Computed values

Crystal, Space group, Case, Method, Remark, Result
ZnTeO₃ (zinc tellurite), R3̄, -, r2SCAN+rVV10, -, shear modulus μ 25.5 GPa; elastic modulus (E) 63.4 GPa
β-ZnPrPO, -, -, r2SCAN + SOC, -, intrinsic electron or hole concentration at 900 K 2.1e+16 per cm³
Hf5Os4Co, P4/mmm, -3% biaxial strain in the (001) plane, AM05, doubtful, spin polarisation near the Fermi level 14.09 %
Bi₄GaIn₃, P4̄3m, -, DFT (r2SCAN), -, theoretical density 7.035 g/cm3; nearest-neighbor distance averaged over all atoms 2.834 Å; unit cell dimension a 6.657 Å; avg. NN distance at the Bi site (4 neighbors) 2.884 Å
Ir₁₂Fe₃Mn, P4/mmm, -, DFT (r2SCAN), -, fractional change in magnetic moment per fractional change in volume 0.89; bulk modulus 300 GPa
C₁₂H₁₈F₁₂FeN₆Sb₂, R3̄, 121Sb Mössbauer spectrum, r2SCAN+rVV10, -, "δIS (Sb, rel. to InSb) 9.94 mm/s; Sb Mössbauer quadrupole coupling constant e²qQ 0.12 mm/s; main component Vzz of the EFG tensor at Sb -0.28 ×10²¹ V/m²; asymmetry parameter η of the Sb EFG tensor 0.00"
Ni₂WSi₃, Pmc2₁, -, DFT (r2SCAN), -, 11 component of the elastic stiffness tensor in Voigt notation 352 GPa; 12 component of the elastic stiffness tensor in Voigt notation 163 GPa; 13 component of the elastic stiffness tensor in Voigt notation 153 GPa; 22 component of the elastic stiffness tensor in Voigt notation 291 GPa; 23 component of the elastic stiffness tensor in Voigt notation 104 GPa; 33 component of the elastic stiffness tensor in Voigt notation 334 GPa
NaMn₆P₇O₂₄, P2₁/m, -, r2SCAN+U, -, mean Na Bader volume 10.3 Å3; mean Mn Bader volume 10.4 Å3; mean P Bader volume 2.8 Å3; mean O Bader volume 14.9 Å3